Simulation summary

Compound & Space group & Theory & ρ$_{calc}$ [g cm⁻³] & E$_{coh}$ [eV/atom] & D(E$_F$) [per eV per atom] \\
\hline
LiRh & Pm$\bar{3}$m, no. 221 & r²SCAN & 7.58 & 3.44 & 0.89 \\